Simulation summary

Crystal, Space group, Method, Result
NbMnPt₂, "P4/mmm, no. 123", DFT-r2SCAN, local magnetic moment on Nb -0.97 μB; local magnetic moment on Mn 3.32 μB
V₂MnCo₉, "P4/mmm, no. 123", DFT-r2SCAN, local magnetic moment on V -1.26 μB; local magnetic moment on Mn 3.52 μB